Task: estimate the optB88-vdW result for lawsonite (CaAl2Si2O7(OH)2·H2O) (Cmcm).
Answer: cell volume 685.5 Å³, number of formula units Z 4 and volume per atom 9.020 Å³

Q: What does LDA+U give for orthorhombic VNO2F6 (Cmmm) (remark: doubtful: it relaxed to a cell whose proportions differ from the given one's by over 8%)?
A: The unit cell volume (Z = 2) is 209.2 Å³.

Q: What does GGA-PBEsol give for tetragonal ScTaPtZn (P4mm)?
A: The volume of the conventional unit cell is 66.88 Å³ and the number of atoms in the cell is 4.

Q: What does GGA-PBEsol give for cubic Ga8Sb7As (F-43m)?
A: The cell volume (64 atoms) is 1778 Å³.

Task: estimate the PET-OMat-S (machine-learned potential) result for tetragonal V2WGe2 (P4/mbm).
Answer: unit-cell volume (Z = 2) 145.8 Å³ and volume per atom 14.58 Å³

Q: What does r²SCAN give for Ba3Mo2As4 (Cm)?
A: The unit cell volume (Z = 6) is 1577 Å³.

Q: What does r²SCAN give for cubic Li17Sr6Rh6 (Fm-3m)?
A: The conventional cell volume (116 atoms) is 2326 Å³.

Task: estimate the GGA-PBEsol result for orthorhombic La2IrPd (Amm2).
Answer: cell volume V (8 atoms) 188.8 Å³ and volume per atom 23.60 Å³

Q: What does r²SCAN give for cubic Ti3Ni12Sb (Im-3m)?
A: The cell volume V is 374.1 Å³ and the number of formula units Z is 2.

Q: What does r2SCAN+rVV10 give for orthorhombic Ag2Au4S3 (Pnn2)?
A: The cell volume V (Z = 2) is 400.0 Å³.

Task: estimate the r²SCAN result for ScAgCuCd (F-43m).
Answer: cell volume V 280.1 Å³ and number of formula units Z 4

Q: What does optB88-vdW give for orthorhombic Cs2AgF4 (Cmce)?
A: The unit cell volume (Z = 4) is 592.2 Å³ and the volume per atom is 21.15 Å³.